Calculated properties

crystal	symmetry	case	functional	remark	result
TaTiNbAu intermetallic	#99	using the HfTiNbAu cell parameters	HSE06 hybrid DFT	-	density of states within about 0.2 eV of the Fermi energy 0.742 states/eV per atom; Fermi velocity averaged over the Fermi surface 4.006 10⁵ m/s
WGe₂ (tungsten germanide)	#139	at T = 600 K	r2SCAN meta-GGA	-	cutoff frequency for 50% of the phonon heat transport 112 cm⁻¹; cutoff frequency for 90% of the phonon heat transport 196 cm⁻¹
La₂Zr₂O₇ pyrochlore	-	Ce atom occupying a La lattice site, in the growth environment that most promotes this defect	r2SCAN with HSE06 band edges	-	energy of formation for net charge +1 with the electron chemical potential at the VBM -2.81 eV; energy of formation for net charge 0 with the electron chemical potential at the VBM 0.01 eV; energy of formation for net charge -1 with the electron chemical potential at the VBM 4.82 eV; energy of formation for net charge -2 with the electron chemical potential at the VBM 9.30 eV; energy of formation for net charge -3 with the electron chemical potential at the VBM 14.25 eV
Ba₂Fe₂AlF₁₁ (barium iron aluminum fluoride)	#145	-	r2SCAN+U	-	V/N 14 Å³/atom
Ag₂Ti₄O₉ (silver titanium oxide)	#12	Ag vacancy, crystallographic site 4i, (x, y, z) = (0.02, 0, 0.38)	r2SCAN with HSE06 band edges	further charges may be stable	E_ZPL (electron capture, initial charge 0) 2.42 eV; relaxation energy E_rel (electron capture, initial charge 0) 0.65 eV; mean energy of the phonons coupled to electron capture by a center of charge 0 64 meV; classical barrier for nonradiative electron capture in the 0 charge state 1.20 eV; PL peak position for radiative electron capture by the 0 charge state 1.77 eV; 300 K emission peak width (FWHM) for capture of a CBM electron by the 0 charge state 0.52 eV
CuTaPS₅	#2	-	r2SCAN+rVV10	-	C44 8.4 GPa; C55 24.3 GPa; C66 6.9 GPa; C14 1.5 GPa; C15 0.2 GPa; C16 0.1 GPa
K₃CeNb₂O₈ (potassium cerium niobium oxide)	#164	-	r2SCAN+U	-	effective mass of electrons 1.60 m_e
karrooite (MgTi₂O₅)	#63	+0.8% biaxial strain parallel to (010)	DFT (PBEsol)	doubtful	harmonic mean of the directional hole effective masses 1.078 m_e
LuPdGa intermetallic	#62	-	r2SCAN meta-GGA	-	plasma energy ħω_p 4.39 eV; √⟨v_F²⟩ 5.22 ×10⁵ m/s; ρλ 14.1 ×10⁻¹⁶ Ω m²; lowest plasma frequency ωp 3.45 eV; maximum plasma frequency 4.95 eV; product of resistivity and electron mean free path along the most favourable axis 11.3 ×10⁻¹⁶ Ω m²
HfRh₅ intermetallic	#65	-	LAK	-	density of states within about 0.2 eV of the Fermi energy 1.016 states/eV per atom
Ta3NbCN3	Pm	-	DFT (PBEsol)	-	resistivity ρ at 300 K 20 micro-ohm cm
Mg₂Ru₂As (magnesium ruthenium arsenide)	#127	-	r2SCAN meta-GGA	-	partial DOS of Ru 4d states at EF per eV and Ru atom 0.48; partial DOS of As 4s states at EF per eV and As atom 0.002; partial DOS of As 4p states at EF per eV and As atom 0.19
Tl2CdZnF6	P4/mmm	-	HSE06 hybrid DFT	-	theoretical Eg^dir 5.173 eV
ordered Hf₀.₈₇₅Zr₀.₁₂₅O₂	#111	(101) slab	r2SCAN meta-GGA	-	specific surface energy 1.4 J m⁻²
YHfB₄ (yttrium hafnium boride)	#191	(1+1) SL	r2SCAN meta-GGA	-	density of states within about 0.4 eV of the Fermi energy 0.212 states/eV per atom; orientationally averaged unscreened plasma frequency 5.504 eV; Drude plasma frequency for light polarized in the basal plane 5.727 eV; Drude ħω_p (c-axis component) 5.027 eV; direction-averaged resistivity scaling figure of merit (ρ0λ) 12.79 10⁻¹⁶ Ω m²; basal-plane resistivity scaling figure of merit (ρ0λ) 11.76 10⁻¹⁶ Ω m²
ordered PbS₀.₂Se₀.₄Te₀.₄	#160	-	TM	doubtful: it includes the strain energy of another functional's geometry	formation energy per atom -0.5 eV per atom